First-principles data

HSE06, with r2SCAN's spin-orbit correction and a shift set by hand predicts that LiCdZnInTe4 (#82) (light: lamp, lifetime: 1, gap: HSE06, bands: semilocal, shift: -0.07) (remark: with an input set by hand) has a calculated energy gap of the cell's light-absorbing material of 1.72 eV.

HSE06, with r2SCAN's spin-orbit correction predicts that KGe3As3 (#62) has a calculated energy gap of the cell's light-absorbing material of 1.16 eV.

HSE06, with r2SCAN's spin-orbit correction predicts that MgInAlSiAs4 (#82) (light: lamp, lifetime: 1, gap: HSE06, bands: semilocal) has a calculated energy gap of the cell's light-absorbing material of 1.88 eV.